At the r²SCAN level, 3C-SiC (F-43m) shows a unit cell volume (8 atoms) of 82.57 Å³.